Calculations on IrRhZnAl (space group P42/mmc) with PBEsol+DMFT yield an electronic specific heat coefficient of 2.488 mJ/(mol K²). Calculations on the MnBSi(010) surface (space group P2₁/m) (7.1 Å thick) with PBEsol+DMFT yield an electronic specific heat coefficient of 12.108 mJ/(mol K²). Calculations on the Ti₅Te(100) surface (space group Cmmm) (4.0 Å thick) with PBEsol+DMFT yield an electronic specific heat coefficient of 23.568 mJ/(mol K²). With PBEsol+DMFT, we obtain for a thin film exposing the (101̄0) face of RhPdAs (thickness: approx. 11 Å, indexing: ordered cell) an electronic specific heat coefficient of 2.814 mJ/(mol K²). Calculations on V₄Si₃GeS₄ (space group I4̄2m) with PBEsol+DMFT yield an electronic specific heat coefficient of 28.79 mJ/(mol K²). Calculations on WCo₂Ni (space group P4/mmm) with PBEsol+DMFT yield an electronic specific heat coefficient of 2.704 mJ/(mol K²). With PBEsol+DMFT, we obtain for Zr₂CoNi (space group P2₁/m) (pressure: 4 GPa) an electronic specific heat coefficient of 9.284 mJ/(mol K²). Calculations on Cu₂TeSe₆ (space group P3̄1m) with PBEsol+DMFT yield an electronic specific heat coefficient of 11.349 mJ/(mol K²). Calculations on Ta2V2CN (space group P3m1) with PBEsol+DMFT yield an electronic specific heat coefficient of 8.124 mJ/(mol K²). Calculations on Hf₃Mn₂Pd (space group P4/mmm) ((110) in-plane biaxial strain of +1%) with PBEsol+DMFT yield an electronic specific heat coefficient of 12.018 mJ/(mol K²). Calculations on HfPtCo₂Ni₂ (space group Imm2) ((1,1) superlattice) with PBEsol+DMFT yield an electronic specific heat coefficient of 71.22 mJ/(mol K²). With PBEsol+DMFT, we obtain for Ti₃GaO (space group Cmcm) an electronic specific heat coefficient of 11.185 mJ/(mol K²). With PBEsol+DMFT, we obtain for CaNi₂P₄ (space group Fddd) an electronic specific heat coefficient of 6.608 mJ/(mol K²). Calculations on Pd3Se4 (space group C2/m) with PBEsol+DMFT yield an electronic specific heat coefficient of 7.385 mJ/(mol K²). With PBEsol+DMFT, we obtain for RuB (space group P6₃/mmc) an electronic specific heat coefficient of 1.330 mJ/(mol K²). With PBEsol+DMFT, we obtain for TiRhPdGa (space group F-43m) (on the lattice of MnRhPdGa) an electronic specific heat coefficient of 9.016 mJ/(mol K²).